Formula & Space group & Theory & Cohesive energy with spin-orbit coupling [eV/atom] \\
\hline
nickel platinum boride (Ni$_{2}$Pt$_{6}$B) & Fm$\bar{3}$m, #225 & r²SCAN & 5.20 \\
Na6WP4 & P63mc & r²SCAN & 3.06 \\
tantalum ruthenium silicide (Ta$_{2}$Ru$_{3}$Si$_{2}$) & R3m, #160 & r²SCAN & 6.71 \\
La4IrO7 & C2/m & r²SCAN & 6.62 \\
K$_{2}$PtN$_{3}$O$_{6}$Cl$_{3}$ & P2$_{1}$/m, #11 & r²SCAN & 3.69 \\
potassium hafnium oxide (K$_{4}$Hf$_{5}$O$_{12}$) & P$\bar{3}$m1, #164 & r²SCAN & 6.45 \\